First-principles data

According to r2SCAN with spin–orbit coupling, PdSe₄Sn (C2/m, No. 12) (remark: The undoped crystal's own electrons and holes change the coefficient by 10 μV/K or more up to 10¹⁹ per cm³ at 300 K, up to 10¹⁹ at 600 K and up to 10²⁰ at 900 K, and the second set's often at heavier doping and lower temperature too. Those values, of which some even have their sign reversed, hang on the gap, and on giving electrons and holes the same relaxation time. r2SCAN usually makes a gap too narrow. HSE06 gives these bands a gap of 0.32 eV) has a relaxation-time-normalized electrical conductivity of the undoped crystal at 300 K of 0.35 ×10¹⁸ per Ω m s, a relaxation-time-normalized electrical conductivity of the undoped crystal at 600 K of 2.3 ×10¹⁸ per Ω m s and a relaxation-time-normalized electrical conductivity of the undoped crystal at 900 K of 5.5 ×10¹⁸ per Ω m s.

According to r²SCAN, AgNRuSr₂ (P4/mmm, No. 123) has an unsigned quadrupole coupling constant (QCC) of Ru of 236 MHz, a maximum ruthenium nuclear quadrupole resonance (NQR) frequency of 70.9 MHz, an electric field gradient Vzz at N of -5.84 ×10²¹ V/m², an EFG asymmetry parameter η at the N site of 0.00, an unsigned quadrupole coupling constant (QCC) of N of 2.89 MHz and a maximum nitrogen nuclear quadrupole resonance (NQR) frequency of 2.17 MHz.